BaMgMnTe3 (Cmcm) / r²SCAN+rVV10 / effective electron mass in the a direction: 0.39 m_e / electron effective mass along b: 0.73 m_e / electron mass parallel to the c-axis: 0.77 m_e
K2ScCrSe4 (P2/m) / r²SCAN+rVV10 / electron effective mass along b: 0.63 m_e / electron effective mass at 20° from the normal to the bc plane: 1.1 m_e / electron effective mass m_e* at 13° to [10−1]: 3.2 m_e
Ra4ZrRu3O12 (R-3m) / r2SCAN / conduction-band effective mass parallel to the ab plane: 4.5 m_e / electron mass parallel to the c-axis: 17 m_e
C8H12B2N4O5 (P21212) / r²SCAN+rVV10 / electron mass parallel to the c-axis: 1.8 m_e / effective electron mass in the a direction: 5.0 m_e